Fr2GdF6 (P-62m) was studied in r²SCAN, where its avg. Bader charge (Fr) equals 0.95 e, its avg. Bader charge (Gd) equals 2.36 e and its avg. Bader charge (F) equals -0.71 e.